Calculated properties

compound & symmetry & case & theory & remark & result \\
\hline
LiO & P42/mnm, #136 & ε_biax = -2% in the (001) plane & HSE06+BSE & - & lowest direct exciton binding energy 3.852 eV; optical gap (lowest bright exciton) 4.941 eV \\
wurtzite MgTe & - & holes in the valence band & r2SCAN + SOC & - & maximum power factor divided by relaxation time at 300 K 7.5 ×10¹⁰ W/(m K² s); maximum power factor divided by relaxation time at 600 K 20 ×10¹⁰ W/(m K² s); maximum power factor divided by relaxation time at 900 K 35 ×10¹⁰ W/(m K² s) \\
Pb5SnS5Te & P3m1, #156 & ε_biax = -1% in the (11-20) plane & HSE06 hybrid DFT & - & calculated band gap 0.23 eV \\
SrP3 & C2/m, #12 & electrons in the conduction band & HSE06 + SOC & - & thermoelectric power (TEP) at 300 K with doping of 1e+18 per cubic centimetre -430 uV/K; thermoelectric power (TEP) at 300 K with doping of 1e+19 per cubic centimetre -241 uV/K; thermoelectric power (TEP) at 300 K with doping of 1e+20 per cubic centimetre -106 uV/K; thermoelectric power (TEP) at 300 K with doping of 1e+21 per cubic centimetre -24 uV/K \\
La0.75V0.25Pd3 & Pm-3m, #221 & configurationally random alloy & r2SCAN meta-GGA & - & mean nearest-neighbor V–Pd bond distance 2.82 Å; mean nearest-neighbor La–Pd bond distance 2.95 Å \\
CsYCdSe3 & Cmcm & Se vacancy, site 8f at 0 0.38 0.54 & r2SCAN+rVV10 with HSE06 band edges & further charges may be stable & emission bandwidth at 300 K for electron capture by a center of charge +1 0.45 eV \\
Sr3CaSn12 & P4/mmm, #123 & - & r2SCAN meta-GGA & - & number of 5s electrons per tin atom in filled states 1.7; mean energy of the filled tin 5s states measured from the Fermi level -6.86 eV; number of 5p electrons per tin atom in filled states 2.7; mean energy of the filled tin 5p states measured from the Fermi level -2.60 eV \\
NH4CuPO4·H2O & Pmn21, #31 & - & r2SCAN+rVV10 & - & magnetisation μ0M 0.10 T \\
ZrMo2 on 6H-SiC(0001) & - & - & r2SCAN with HSE06 band edges & this method failed its lab check & electron Schottky barrier 0.79 eV; hole Schottky barrier 2.12 eV \\
KLi3Pa4O12 & Im-3, #204 & - & r2SCAN meta-GGA & - & average volume per atom 13.8 Å3/atom \\
KOsOBr4 & C2/m & - & MS-PBEl & - & density of states within about 0.2 eV of the Fermi energy 0.944 states/eV per atom \\
NbRhIrZn & I-4m2, #119 & - & r2SCAN meta-GGA & - & density of states at the Fermi level with spin-orbit coupling 0.33 per eV per atom; cohesive energy including spin-orbit coupling 5.46 eV atom⁻¹ \\
Co3Si7 & Im-3m & - & r2SCAN meta-GGA & - & shortest Si–Si distance 2.31 Å; first-neighbor distance r(Co–Si) 2.32 Å \\
Sm2Mn12P7 & P-6, #174 & - & r2SCAN meta-GGA & 4f levels left out & calculated band gap 0.00 eV \\
Sr3Ag8TiNb3O13 & P4/n, #85 & - & r2SCAN+rVV10 & - & formation energy from the elements -2.22 eV atom⁻¹ \\
Ga4AlInN6 & Cmmm, #65 & uniaxial strain ε = -0.8% along [001] & PET-OMat-S (machine-learned potential) & - & average volume per atom 10.2 Å3/atom \\
ZrSi3C4 & Amm2, #38 & at the lattice parameters of TiSi3C4 & HSE06 hybrid DFT & - & calculated minimum direct band gap 2.552 eV \\
NaClF2 & R-3m & - & HSE06 hybrid DFT & - & calculated min. direct gap 4.29 eV \\
La5RuZn2 & Pbam, #55 & - & r2SCAN meta-GGA & - & number of 3d electrons per zinc atom in filled states 9.9; mean energy of the filled zinc 3d states measured from the Fermi level -7.08 eV \\
TlNi3O6(010) & C2/m, #12 & thickness t = 12.7 Å & r2SCAN meta-GGA & - & mean nearest-neighbor separation 1.933 Å; height difference between the highest and lowest nuclei in the film 11.12 Å; closest atom–atom distance 1.775 Å \\
AgZn2BO4 & I-42m & (102) surface & r2SCAN+rVV10 & - & surface ionisation energy 5.86 eV \\
Ti6RuBi2 & P-62m, #189 & - & r2SCAN meta-GGA & - & Drude plasma energy ħΩ_p 1.90 eV; root-mean-square Fermi velocity 2.05 ×10⁵ m/s; ρ0 × λ 34.5 ×10⁻¹⁶ Ω m²; smallest intraband plasma frequency 1.22 eV; maximum plasma energy ħω_p 2.81 eV; resistivity–mean free path product along the best axis 20.3 ×10⁻¹⁶ Ω m² \\
MoIr3Al2 & P4/mmm, #123 & - & r2SCAN meta-GGA & - & Mo 4d contribution to N(EF) in states per eV per Mo atom 0.46; Ir 5d contribution to N(EF) in states per eV per Ir atom 0.15; Al 3p contribution to N(EF) in states per eV per Al atom 0.050 \\
Zr2CO6 & P-1 & - & r2SCAN+rVV10 & - & density 4.32 g/cm^3 \\